DFT results

r2SCAN+rVV10 run on MnBaC (P4/nmm) finished: cell volume (Z = 2) = 122.3 Å³, volume per atom = 20.38 Å³
EAM (force field) run on Ni₂PdPt (R3̄m) finished: cell volume (hexagonal axes) = 154.6 Å³, number of formula units Z = 3, volume per atom = 12.88 Å³
DFT-PBE run on HfNiGe (Pnma) finished: cell volume = 184.8 Å³, number of formula units Z = 4
DFT-r2SCAN run on ordered FeSi₀.₇₅Ge₁.₂₅ (C2) finished: cell volume (24 atoms) = 376.8 Å³
DFT-PBEsol run on ZnMn₆B₆ (Cmmm) finished: cell volume (Z = 2) = 217.9 Å³
DFT-r2SCAN run on CuNi₆Co (R3̄m) finished: cell volume (hexagonal axes) = 255.6 Å³, number of atoms in the cell = 24
DFT-r2SCAN run on Au2ZnAl (C2/m) finished: cell volume = 253.0 Å³, number of formula units Z = 4
GFN1-xTB (tight binding) run on Ga4P3As (Cm) finished: cell volume = 365.2 Å³, number of formula units Z = 2
DFT-r2SCAN run on CeOs4B4 (P42/n) finished: cell volume = 228.1 Å³, number of formula units Z = 2
DFT-r2SCAN run on Hf₇LiN₈ (Fm3̄m) finished: cell volume = 729.6 Å³, number of formula units Z = 4
SevenNet-0 (machine-learned potential) run on BaCuSnF6 (C2) finished: cell volume = 338.0 Å³, number of atoms in the cell = 18
GFN1-xTB (tight binding) run on In5AlN6 (P3m1) finished: cell volume = 198.4 Å³, number of formula units Z = 1, volume per atom = 16.53 Å³
r2SCAN+U run on WMnCl₅ (P2) finished: cell volume = 379.3 Å³, number of formula units Z = 2
DFT-HSE06 run on AlZnAgTe₃ (P1) finished: cell volume = 181.6 Å³, number of atoms in the cell = 6, volume per atom = 30.26 Å³
vdW-DF3-opt1 run on TlNaO (R3̄m) finished: cell volume (hexagonal axes, Z = 6) = 331.4 Å³
vdW-DF-cx run on W₃HfC₂ (P6₃/mmc) finished: cell volume (12 atoms) = 159.6 Å³
SevenNet-l3i5 (machine-learned potential) run on NiCo₅Ru (Cm) finished: cell volume (14 atoms) = 156.0 Å³, volume per atom = 11.14 Å³
r2SCANh run on AlTaO4 (C2/m) finished: cell volume = 280.1 Å³, number of formula units Z = 4, volume per atom = 11.67 Å³
HSE12 run on HfAgCsF₆ (P312) finished: cell volume = 203.6 Å³, number of atoms in the cell = 9
DFT-r2SCAN run on Ga5InP5As (P1) finished: cell volume (Z = 1) = 260.3 Å³
r2SCAN+rVV10 run on Ta₃Mg₅N₈ (R3̄m) finished: cell volume (hexagonal axes) = 493.9 Å³, number of atoms in the cell = 48, volume per atom = 10.29 Å³
PET-OMat-S (machine-learned potential) run on Al₃As₂P (Imm2) finished: cell volume = 271.2 Å³, number of atoms in the cell = 12
DFT-r2SCAN run on PtSnO4 (P2/m) finished: cell volume = 68.94 Å³, number of atoms in the cell = 6
PBE+D3(BJ) run on NiTa2P3F3 (Cm) finished: cell volume = 288.6 Å³, number of formula units Z = 2
r2SCAN+rVV10 run on BaGa2SnTe6 (P1) finished: cell volume (10 atoms) = 349.2 Å³
r2SCAN-L run on RbBrF2 (R-3m) finished: cell volume (hexagonal axes, 12 atoms) = 320.4 Å³
DFT-PBE run on Zn₇Sm₂ (Cmcm) finished: cell volume = 664.9 Å³, number of atoms in the cell = 36, volume per atom = 18.47 Å³
DFT-r2SCAN run on HfNbTaTiC4 (P-1) finished: cell volume = 179.7 Å³, number of atoms in the cell = 16, volume per atom = 11.23 Å³
PET-OMat-S (machine-learned potential) run on AlGa₃P₄ (R3m) finished: cell volume (hexagonal axes) = 500.8 Å³, number of formula units Z = 3
DFT-PBEsol run on ordered Ge₀.₅Si₀.₅O₂ (P6̄m2) finished: cell volume (12 atoms) = 227.0 Å³
DFT-r2SCAN run on Au₇Ca₃Si₂ (P2/m) finished: cell volume = 254.0 Å³, number of formula units Z = 1
vdW-DF-cx run on ordered Mg₀.₄Zn₀.₆O (I4̄m2) finished: cell volume = 242.4 Å³, number of atoms in the cell = 20, volume per atom = 12.12 Å³